DFT results

1. V3MnRh6 in P21/m: DFT-r2SCAN hull distance 39 meV/atom, cohesive energy of the solid 5.39 eV per atom, density of states at the Fermi energy 0.66 per eV per atom, band-structure Sommerfeld coefficient γ$_{band}$ 15.6 mJ/(mol K²), density 10.09 g/cc